ScYSrTe₄ (No. 10) ((001) biaxial strain, ε = +2.4%) was studied in DFT-HSE06, where its lowest zone-center optical phonon frequency (negative if imaginary) equals 47.39 cm^-1.

PdScAs (No. 216) was studied in DFT (LDA), where its lowest zone-center optical phonon frequency (negative if imaginary) equals 189.5 cm^-1.

Within SevenNet-0 (machine-learned potential), lead diselenide (No. 205) ((111) biaxial strain, ε = +1.2%) is found to have a lowest zone-center optical phonon frequency (negative if imaginary) of 12.25 cm^-1.

Within DFT-r2SCAN, Mn8CN (Fm-3m) is found to have a lowest zone-center optical phonon frequency (negative if imaginary) of 108.2 cm^-1.